DFT-r2SCAN gives Y₃Pd₂₀P₆ (Fm3̄m) an E_hull of 0.0 meV/atom, a cohesive energy per atom of 4.72 eV atom⁻¹, a density of states at the Fermi level of 0.43 per eV per atom, a γ_bare of 29.3 mJ/(mol K²) and a density ρ of 9.47 g cm⁻³.